Crystal  Symmetry  Method  Remark  Result
ZnAsP  I212121  r2SCAN meta-GGA  -  conventional cell volume 239.2 Å³; number of formula units Z 4; volume per atom 19.93 Å³
MnNb5  P4/mmm  DFT (PBEsol)  -  conventional cell volume 97.80 Å³; number of atoms in the cell 6; volume per atom 16.30 Å³
HfTa3C2As2  P3m1  MACE-MPA-0 (machine-learned potential)  -  conventional cell volume 116.7 Å³; number of atoms in the cell 8; volume per atom 14.59 Å³
YRuO6Cl  P1  r²SCAN+rVV10  -  conventional cell volume 1211 Å³; number of formula units Z 8; volume per atom 16.82 Å³
Ca2Zn5Ge3  P-4m2  r2SCAN meta-GGA  -  conventional cell volume 193.0 Å³; number of atoms in the cell 10
CrRh2  Immm  HSE06 hybrid DFT  not the ground state; doubtful  conventional cell volume (6 atoms) 76.85 Å³
In2ScN3  P-3m1  DFT (PBE)  -  conventional cell volume (Z = 1) 74.78 Å³; volume per atom 12.46 Å³
ordered Sn0.125Ge0.25Si0.625  P-42m  GFN1-xTB (tight binding)  -  conventional cell volume 189.0 Å³; number of atoms in the cell 8